First-principles data

CoInNi4 [Pm] by DFT-PBEsol -> unit-cell volume (6 atoms) 71.48 Å³
In2Ga3P5 [R3m] by DFT (LDA) -> unit cell volume (hexagonal axes) 658.6 Å³, number of formula units Z 3
Ga₂Al₂NSb₃ [C2, no. 5] by TM (remark: doubtful: the cell isn't fully relaxed) -> unit cell volume 362.7 Å³, number of formula units Z 2
BaSrLa2V2O8 [Amm2] by DFT (r2SCAN) -> cell volume 387.9 Å³, number of formula units Z 2
La₃FeBi [R3m, no. 160] by MACE-MPA-0 (machine-learned potential) -> cell volume (hexagonal axes, Z = 3) 447.3 Å³, volume per atom 29.82 Å³
LiSr₆Tl [I4/mmm, no. 139] by DFT (r2SCAN) -> unit cell volume 728.3 Å³, number of formula units Z 2
FeSi-type RuSi [P2₁3, no. 198] by DFT (r2SCAN) -> cell volume V (Z = 4) 104.6 Å³
Tl₂HfS₃ [C2/m, no. 12] by DFT (r2SCAN) -> conventional cell volume 616.6 Å³, number of formula units Z 4
Zr₇Au [P4/mmm, no. 123] by PET-OMAD-S (machine-learned potential) (remark: doubtful: it relaxed to a cell whose proportions differ from the given one's by over 8%) -> unit cell volume 168.7 Å³, number of atoms in the cell 8
Mn₆InGaC₂ [Fm3̄m, no. 225] by PET-OMat-S (machine-learned potential) -> volume of the unit cell (40 atoms) 461.8 Å³
MgGeH₆ [R3̄, no. 148] by DFT-PBEsol -> unit-cell volume (hexagonal axes) 208.7 Å³, number of formula units Z 3
Ca₂Cu₄Se₃S [Cm, no. 8] by hybrid DFT (HSE06) -> cell volume 386.2 Å³, number of formula units Z 2
Ir₄Cu₃ [R3, no. 146] by optB86b-vdW -> volume of the conventional unit cell (hexagonal axes) 281.3 Å³, number of formula units Z 3
CsLiTeSe [P3m1, no. 156] by MS1 -> cell volume (4 atoms) 153.3 Å³
BaCoRhGe2 [I-4m2] by TPSS -> cell volume (Z = 2) 198.4 Å³
Fe₆CoPd₃ [C2/m, no. 12] by DFT (r2SCAN) -> unit cell volume 515.6 Å³, number of atoms in the cell 40
CaHgTl [P6̄m2, no. 187] by DFT-PBEsol -> cell volume 77.40 Å³, number of atoms in the cell 3
Ge3Si [P3m1] by DFT (r2SCAN) -> volume of the conventional unit cell 88.44 Å³, number of formula units Z 1, volume per atom 22.11 Å³
Co [Fd3̄m, no. 227] by MACE-MPA-0 (machine-learned potential) -> conventional cell volume (24 atoms) 276.2 Å³, volume per atom 11.51 Å³
Ti₃AgGa₂ [P4/mmm, no. 123] by r²SCAN+D3(BJ) -> conventional cell volume (6 atoms) 93.23 Å³
Ta8N [P42/mnm] by HISS -> cell volume (Z = 2) 298.1 Å³
Pt3Ag [C2/m] by EAM (force field) -> volume of the unit cell 122.2 Å³, number of formula units Z 2, volume per atom 15.27 Å³
WSn₂ [I4/mcm, no. 140] by rSCAN -> unit-cell volume (12 atoms) 247.6 Å³, volume per atom 20.64 Å³
Mg₆Pt₂Sn [Immm, no. 71] by DFT (r2SCAN) -> unit cell volume (Z = 4) 739.8 Å³